{"formula": "W2GeC", "sg": "P6_3/mmc", "xc": "r²SCAN", "volume of the unit cell [Å³]": 106.5, "number of formula units Z": 2, "volume per atom [Å³]": 13.31}
{"formula": "Hg18GeS20", "sg": "P-42m", "xc": "r2SCAN+rVV10", "unit cell volume (39 atoms) [Å³]": 990.6}
{"formula": "GaB5N5As", "sg": "P3m1", "xc": "rev-vdW-DF2", "unit cell volume (Z = 1) [Å³]": 114.4, "volume per atom [Å³]": 9.532}
{"formula": "Mg2Cd3HgTe6", "sg": "C2", "xc": "GGA-PBEsol", "unit-cell volume [Å³]": 815.8, "number of formula units Z": 2, "volume per atom [Å³]": 33.99}
{"formula": "PtSn", "sg": "Pm-3m", "xc": "AM05", "unit cell volume [Å³]": 37.21, "number of formula units Z": 1}
{"formula": "TaMnCoGa", "sg": "F-43m", "xc": "r2SCAN+rVV10", "unit-cell volume (16 atoms) [Å³]": 203.1, "volume per atom [Å³]": 12.69}
{"formula": "In3Al3N4As2", "sg": "P3m1", "xc": "r²SCAN", "unit-cell volume [Å³]": 201.5, "number of formula units Z": 1, "volume per atom [Å³]": 16.79}
{"formula": "Mg2ZnBN3", "sg": "I4/mmm", "xc": "LDA", "cell volume [Å³]": 286.3, "number of formula units Z": 4, "volume per atom [Å³]": 10.22}
{"formula": "Mn3IrSi", "sg": "P2_13", "xc": "r²SCAN", "cell volume V [Å³]": 278.0, "number of atoms in the cell": 20}
{"formula": "CaAuOF", "sg": "R3m", "xc": "r²SCAN", "unit cell volume (hexagonal axes) [Å³]": 207.5, "number of atoms in the cell": 12, "volume per atom [Å³]": 17.29}
{"formula": "ordered Cd0.4Hg0.2Zn0.4S", "sg": "R3m", "xc": "HSE", "unit cell volume (hexagonal axes, 30 atoms) [Å³]": 699.5}
{"formula": "Mg3La2", "sg": "C2/m", "xc": "GGA-PBEsol", "remark": "doubtful: the cells may differ in a second way, such as a distortion that only some of them made, so their differences needn't come from the stated change", "cell volume V [Å³]": 275.1, "number of formula units Z": 2}
{"formula": "Tl2Sc6Sb3Te6", "sg": "P-31m", "xc": "r²SCAN", "volume of the unit cell (17 atoms) [Å³]": 522.9}
{"formula": "TaPt5", "sg": "Cmmm", "xc": "EAM (force field)", "unit cell volume (12 atoms) [Å³]": 186.5}
{"formula": "ReGaSi", "sg": "I4mm", "xc": "r²SCAN", "conventional cell volume [Å³]": 81.72, "number of formula units Z": 2, "volume per atom [Å³]": 13.62}
{"formula": "ordered Hf0.25Zr0.75S2", "sg": "Amm2", "xc": "MACE-MPA-0+D3(BJ) (machine-learned potential)", "unit cell volume (24 atoms) [Å³]": 485.8, "volume per atom [Å³]": 20.24}
{"formula": "HfPbO4", "sg": "I41md", "xc": "SCAN+rVV10", "unit cell volume (24 atoms) [Å³]": 313.8, "volume per atom [Å³]": 13.07}
{"formula": "Hf2TaCoSi4", "sg": "Pmm2", "xc": "MACE-MPA-0 (machine-learned potential)", "unit cell volume [Å³]": 123.8, "number of atoms in the cell": 8, "volume per atom [Å³]": 15.47}
{"formula": "NaLaZr2O6", "sg": "I-42m", "xc": "MACE-MPA-0 (machine-learned potential)", "volume of the unit cell [Å³]": 279.0, "number of formula units Z": 2}
{"formula": "half-Heusler LiCdP", "sg": "F-43m", "xc": "revPBE", "unit cell volume (12 atoms) [Å³]": 235.5}
{"formula": "TiSn2O6", "sg": "P-31m", "xc": "SevenNet-l3i5 (machine-learned potential)", "cell volume V (9 atoms) [Å³]": 105.2, "volume per atom [Å³]": 11.69}
{"formula": "Pb2CGe", "sg": "P3m1", "xc": "rev-vdW-DF2", "volume of the unit cell (12 atoms) [Å³]": 289.3}
{"formula": "Y3ZnC", "sg": "Pm-3m", "xc": "r²SCAN", "unit cell volume [Å³]": 116.5, "number of atoms in the cell": 5}
{"formula": "AgPS3", "sg": "C2/m", "xc": "PET-OMat-S (machine-learned potential)", "unit-cell volume [Å³]": 498.7, "number of formula units Z": 4, "volume per atom [Å³]": 24.93}
{"formula": "MgSiF6", "sg": "P312", "xc": "r²SCAN", "unit cell volume [Å³]": 81.92, "number of formula units Z": 1}
{"formula": "WTiN", "sg": "C2/m", "xc": "r²SCAN", "unit-cell volume [Å³]": 144.9, "number of formula units Z": 4}
{"formula": "NbSe5", "sg": "Cmcm", "xc": "r2SCAN+rVV10", "unit cell volume (Z = 4) [Å³]": 599.8}
{"formula": "MgMnBr4", "sg": "P2/m", "xc": "r2SCAN+U+rVV10", "unit cell volume [Å³]": 160.1, "number of formula units Z": 1}
{"formula": "Ti2SiN", "sg": "P6_3/mmc", "xc": "r²SCAN", "unit cell volume [Å³]": 97.84, "number of atoms in the cell": 8}
{"formula": "NbBeSi", "sg": "P6_3/mmc", "xc": "r²SCAN", "unit cell volume [Å³]": 77.40, "number of atoms in the cell": 6, "volume per atom [Å³]": 12.90}
{"formula": "LuTaO4", "sg": "P2/c", "xc": "PET-MAD-S 1.6 (machine-learned potential)", "remark": "doubtful: this method may have relaxed the cell to another structure than the given one", "unit cell volume (12 atoms) [Å³]": 141.7}
{"formula": "PbSnHfTiO6", "sg": "F-43m", "xc": "GGA-PBEsol", "conventional cell volume [Å³]": 513.1, "number of formula units Z": 4}